Computed values

At the PET-OMAD-S (machine-learned potential) level, B20 RuSi shows a unit cell volume (Z = 4) of 103.0 Å³ and a volume per atom of 12.88 Å³.